monoclinic Ta2O5(100) grown on 1L MoS2
functional: r2SCAN+rVV10
remark: this method missed its lab check
zero-frequency relative permittivity of the film's bulk crystal in the out-of-plane direction: 28.0
optical permittivity ε_opt of the film material (bulk crystal, along the film normal): 5.12

Ag3Bi3ZrS8 (R-3m)
functional: r2SCAN shifted to the HSE06 gap
long-wavelength limit of the optical refractive index n_∞: 3.43
optical permittivity ε_opt: 11.8
index of refraction at 589 nm: 4.57
zero-frequency electronic birefringence Δn(0): 0.398
birefringence Δn at 589 nm: 1.239
absorption threshold for vertical transitions at α = 1 μm⁻¹: 2.05 eV

Ba3ZnRuIrO9 (P-3m1)
functional: r²SCAN
energy above the hull (EAH): 5 meV per atom
cohesive energy E_c: 5.14 eV/atom
density ρ: 7.37 g/cc
ΔE_f with SOC: -2.044 eV/atom

beta-TaON (P21/c), Ta vacancy, in the growth that favours it most
functional: r2SCAN with HSE06 band edges
ΔE_f(q = -3) with the Fermi energy at the VBM: 15.26 eV
ΔE_f(q = -4) with the Fermi energy at the VBM: 16.80 eV
ΔE_f(q = -5) with the Fermi energy at the VBM: 18.83 eV

K2AcScSe4 (P2/m)
functional: DD-r2SCANH
theoretical energy gap: 3.3 eV

NbAs (I4_1md), at 600 K
functional: r²SCAN
remark: metallic, and in good metals electrons carry most of the heat; the lattice part leaves out scattering by electrons, so may be too high
lattice thermal conductivity along the a axis: 27 W m⁻¹ K⁻¹
LTC along the b-axis: 27 W m⁻¹ K⁻¹
κ_L along c: 14 W m⁻¹ K⁻¹

MgInBr2Cl (P4/mmm)
functional: BEEF-vdW
atomic volume: 29 Å³/atom

HfSc3Ta4Ga4 (I4mm), -4.5% uniaxial strain along [100]
functional: r²SCAN
remark: without LO-TO splitting
highest Γ-point phonon frequency: 281 cm-1